First-principles data

Calculations on V_Zr^0 in Sr7Zr(BO3)6 (space group No. 148) (Zr-rich regime) with r²SCAN yield an energy of formation of 15.10 eV.